Formula, Space group, Method, Result
A15 V3Ir, No. 223, LDA, unit-cell volume (Z = 2) 103.3 Å³; volume per atom 12.91 Å³
Ag3Hg, No. 221, LDA, unit-cell volume 67.88 Å³; number of atoms in the cell 4
CaIn2Te3S, C2, r²SCAN, unit-cell volume 454.7 Å³; number of formula units Z 2
SrCaGa3Al, No. 156, r²SCAN, unit-cell volume (6 atoms) 138.3 Å³; volume per atom 23.05 Å³
HfSiOTe3, Cmmm, r²SCAN, unit-cell volume (Z = 4) 670.3 Å³; volume per atom 27.93 Å³
CuInSe2, No. 38, PBEsol, unit-cell volume 798.4 Å³; number of formula units Z 8; volume per atom 24.95 Å³
FeCu4Pd4, I4/mmm, EAM (force field), unit-cell volume (18 atoms) 239.4 Å³
PrTeCl, No. 129, mBEEF, unit-cell volume 169.7 Å³; number of atoms in the cell 6
ScInSi2O7, No. 5, SevenNet-l3i5 (machine-learned potential), unit-cell volume (Z = 2) 267.1 Å³
GdIn11Ge6Te35Se, P1, r2SCAN+rVV10, unit-cell volume 2022 Å³; number of atoms in the cell 54; volume per atom 37.45 Å³
CsCu2NbO4, I4/mcm, r²SCAN, unit-cell volume (32 atoms) 695.7 Å³
InAlSe3, No. 148, WC, unit-cell volume (hexagonal axes) 701.0 Å³; number of atoms in the cell 30; volume per atom 23.37 Å³
Mg7Hg2, No. 164, r²SCAN, unit-cell volume 192.6 Å³; number of atoms in the cell 9
Ti3Se2S4, C2/m, BEEF-vdW, unit-cell volume 395.0 Å³; number of atoms in the cell 18
Zr2VSb, No. 123, SOGGA, unit-cell volume 77.14 Å³; number of formula units Z 1
BaMoAsO6, No. 162, r²SCAN, unit-cell volume 260.2 Å³; number of atoms in the cell 18
ZnPo, F-43m, SCAN+rVV10, unit-cell volume 242.0 Å³; number of atoms in the cell 8
Cu2O, Pn-3m, PBEsol+D3, unit-cell volume 74.68 Å³; number of atoms in the cell 6
MgH4TeO6, No. 1, r2SCAN+rVV10, unit-cell volume (Z = 1) 101.8 Å³; volume per atom 8.480 Å³
GdPt2Si2, No. 129, r²SCAN, unit-cell volume 173.3 Å³; number of atoms in the cell 10; volume per atom 17.33 Å³
Sr2Cu3O4Br2, No. 139, PBEsol, unit-cell volume (22 atoms) 396.7 Å³; volume per atom 18.03 Å³
BaThBr6, Pmma, r²SCAN, unit-cell volume 517.4 Å³; number of formula units Z 2
NaCo3O2F6, P21/c, PBE+U, unit-cell volume 275.3 Å³; number of formula units Z 2; volume per atom 11.47 Å³
La2PSb, No. 123, LDA, unit-cell volume 119.1 Å³; number of formula units Z 1